formula, space group, method, result
La2WN3, Immm, harmonic phonons in HSE06 (as a correction to r2SCAN's), "vibrational entropy at 298 K by HSE06 156.0 J/(mol K); harmonic heat capacity at 298 K by HSE06 124.8 J/(mol K); ratio of the lowest phonon gap's upper edge to its lower (1 if there is no gap) by HSE06 1; highest phonon at Γ without the LO shift by HSE06 647 cm⁻¹; most imaginary phonon (negative, or 0 if there is none) by HSE06 0 cm⁻¹; lowest optical phonon at Γ (negative if imaginary) by HSE06 109 cm⁻¹"
Ga3P2As, Imm2, PET-OMAD-S (machine-learned potential), lowest optical phonon at the zone centre (negative if imaginary) 80.26 cm⁻¹; mean linear thermal expansion coefficient at 300 K 4.828 10⁻⁶/K; mean Grüneisen parameter at 300 K 0.592; heat capacity at constant pressure at 300 K 134.82 J/(mol K); entropy at 298.15 K 175.14 J/(mol K)